Calculated properties

With r2SCAN, we obtain for tetragonal CaYRhPd (P4mm, tetragonal) a L* (CIELAB colour) of 80, an a* of 2, a b* (CIELAB color) of 14 and a metric chroma C*ab of 15. With r²SCAN+rVV10, we obtain for tetragonal SrMnSb2 (P4/nmm, tetragonal) a L* (CIELAB colour) of 64, an a* of 1, a b* (CIELAB color) of -3 and a metric chroma C*ab of 3. Calculations on tetragonal YNi2Cu4 (I4/mmm, tetragonal) with r2SCAN yield a L* (CIELAB colour) of 79, an a* of 1, a b* (CIELAB color) of 3 and a metric chroma C*ab of 4. Calculations on Ir2CuSn4 (R-3m) with r2SCAN yield a L* (CIELAB colour) of 78, an a* of -1, a b* (CIELAB color) of 2 and a metric chroma C*ab of 2. Calculations on orthorhombic NbNiSi (Pnma, orthorhombic) with r2SCAN yield a L* (CIELAB colour) of 77, an a* of -1, a b* (CIELAB color) of 1 and a metric chroma C*ab of 2. Calculations on orthorhombic HfIr2Al3 (Pmc2_1, orthorhombic) with r2SCAN yield a L* (CIELAB colour) of 73, an a* of 0.00, a b* (CIELAB color) of -1 and a metric chroma C*ab of 1. Calculations on orthorhombic Y5ZrRh6 (Immm, orthorhombic) with r2SCAN yield a L* (CIELAB colour) of 71, an a* of 5, a b* (CIELAB color) of 12 and a metric chroma C*ab of 12. With r2SCAN, we obtain for Nb4CoGe (P4/mcc) a L* (CIELAB colour) of 80, an a* of 1, a b* (CIELAB color) of 2 and a metric chroma C*ab of 2.